[r2SCAN meta-GGA] F6 Pd1 Tl2 [P-3m1, no. 164]: conduction-band density-of-states effective mass = 12 m0, conduction band effective density of states Nc at 300 K = 1.1e+21 cm⁻³, spacing of the two lowest CBs = 0.00 eV, mh* = 2.1 m0, hole DOS mass mdh = 7.0 m0, effective valence band density of states (300 K) = 4.7e+20 cm⁻³
[r2SCAN meta-GGA] Na2Ti(BO3)2 [C2/m]: conduction-band density-of-states effective mass = 2.9 m0, conduction band effective density of states Nc at 300 K = 1.3e+20 cm⁻³, spacing of the two lowest CBs = 0.31 eV, mh* = 2.5 m0, hole DOS mass mdh = 4.3 m0, effective valence band density of states (300 K) = 2.2e+20 cm⁻³
[r2SCAN meta-GGA] Cu1 Mg2 O3 [C2/m, no. 12]: conduction-band density-of-states effective mass = 5.4 m0, conduction band effective density of states Nc at 300 K = 3.1e+20 cm⁻³, energy difference from the first conduction band to the next with the same spin = 0.01 eV, mh* = 4.3 m0, hole DOS mass mdh = 7.5 m0, effective valence band density of states (300 K) = 5.1e+20 cm⁻³
[r²SCAN+rVV10] C16H14IN5 [P2_1, no. 4]: conduction-band density-of-states effective mass = 10 m0, conduction band effective density of states Nc at 300 K = 8.3e+20 cm⁻³, spacing of the two lowest CBs = 0.00 eV, mh* = 11 m0, hole DOS mass mdh = 6.7 m0, effective valence band density of states (300 K) = 4.4e+20 cm⁻³
[r2SCAN meta-GGA] monoclinic Sm2Mo3O12: conduction-band density-of-states effective mass = 4.0 m0, conduction band effective density of states Nc at 300 K = 2e+20 cm⁻³, spacing of the two lowest CBs = 0.00 eV, mh* = 10 m0, hole DOS mass mdh = 13 m0, effective valence band density of states (300 K) = 1.1e+21 cm⁻³